First-principles data

compound  space group  theory  remark  energy of mixing from ScSb3Se4Te2 and ScSb3Se4S2 in the Pm structure [meV/atom]
ScSb₃Se₄TeS  Pm  LC-ωPBE  doubtful: it includes the strain energy of another functional's geometry  -3.064